Computed values

compound; symmetry; theory; result; experiment
Rb2MnBr3Cl; Ama2, no. 40; r2SCAN+U+rVV10; "me*[001] 0.38 m_0; effective mass of electrons along the crystallographic a axis 0.38 m_0; electron effective mass along b 0.40 m_0"; -
Sr2PuCl8; C2/m, no. 12; r2SCAN+rVV10; electron effective mass along a direction 11° from [101] 49 m_0; -
RbTaWO6; Ima2, no. 46; DFT-r2SCAN; "me*[001] 1.4 m_0; effective mass of electrons along the crystallographic a axis 2.0 m_0; electron effective mass along b 3.6 m_0"; -
ordered Mg0.5Cd0.25Zn0.25O; I-42m, no. 121; DFT-r2SCAN; "in-plane electron effective mass m*ab 0.28 m_0; me*[001] 0.30 m_0"; -
Co(OH)Cl; P6_3mc, no. 186; r2SCAN+U+rVV10; in-plane electron effective mass m*ab 24 m_0; -
CdIn2Se4; P-42m; r2SCAN+rVV10; "in-plane electron effective mass m*ab 0.17 m_0; me*[001] 0.15 m_0"; electron mass = 0.15 m_e (α, 300 K, thermoelectric power)
TiV3O8; P1, no. 1; r2SCAN+U; "effective mass of electrons at an angle of 23° to the normal of the (100) plane 2.2 m_0; electron effective mass along a direction 16° from [1−1−1] 2.7 m_0; electron effective mass along a direction 22° from [11−1] 18 m_0"; -
TlNF; P21/c; r2SCAN+rVV10; "electron effective mass along b 1.1 m_0; electron effective mass at 23° from c* 1.2 m_0; electron effective mass along a direction 10° from [10−1] 3.5 m_0"; -